r²SCAN gives B₄FeLu₂Mn₃ in P4₂/mcm a total spin moment of 0.00 μB per formula unit.

r²SCAN gives Ti2Co2AlSi in P21/m a total spin moment of 0.1 μB per formula unit.

r²SCAN gives Al₄Ce in I4/mmm a total spin moment of 1.02 μB per formula unit.

AM05 gives CoMoPt in P2₁/m (remark: another spin order may be lower) a total spin moment of 0.56 μB per formula unit.

GGA-PBE predicts that HfOTe in P4/nmm has a total spin moment of 0.00 μB per formula unit.

r²SCAN predicts that AlNaO₄Si in I-4 has a total spin moment of 0.00 μB per formula unit.

r²SCAN+rVV10 predicts that YCuS2 in Pnma has a total spin moment of 0.00 μB per formula unit.

PBEsol+SOC predicts that IrO₄Rb₄ in C2/m (remark: other calculations of this phase find no net moment) has a total spin moment of 2.62 μB per formula unit.

r²SCAN predicts that NbO₄V in C2/c (remark: other calculations of this phase find no net moment) has a total spin moment of 2.00 μB per formula unit.

r²SCAN+U gives CuRhO2 in P63/mmc a total spin moment of 0.00 μB per formula unit.

r²SCAN gives Co₅Fe₂Si in Pbam a total spin moment of 13.22 μB per formula unit.

r²SCAN predicts that CsNaRhH5 in Pmm2 has a total spin moment of 0.00 μB per formula unit.

optB88-vdW+U predicts that HfNbTiO6 in Imm2 (remark: another spin order may be lower) has a total spin moment of 1.00 μB per formula unit.

HSE06 gives K₄O₅Te in I4 a total spin moment of 0.00 μB per formula unit.

r²SCAN+rVV10 predicts that RbYCuBr6 in P1 has a total spin moment of 0.00 μB per formula unit.

r²SCAN predicts that Cu₂NiPd₇ in Amm2 (remark: another spin order may be lower) has a total spin moment of 2.81 μB per formula unit.

HSE06 predicts that CaMgS₂ in R-3m has a total spin moment of 0.00 μB per formula unit.

HSEsol predicts that CaGeSr in Pnma has a total spin moment of 0.00 μB per formula unit.

LDA gives FePt₆Zn in P4/mmm a total spin moment of 3.98 μB per formula unit.

r²SCAN gives Ge₂Li₄Th in P4₂/mnm a total spin moment of 0.00 μB per formula unit.

r²SCAN gives tetragonal B₂Mo₂Ni a total spin moment of 0.00 μB per formula unit.

optB88-vdW predicts that MnCo3Ga2 in P-3m1 (remark: other calculations of this phase find no net moment) has a total spin moment of 4.42 μB per formula unit.

r²SCAN+rVV10 predicts that AgB₂LiO₄ in P-1 has a total spin moment of 0.00 μB per formula unit.

r²SCAN predicts that O₄SrU in Pbcm has a total spin moment of 0.00 μB per formula unit.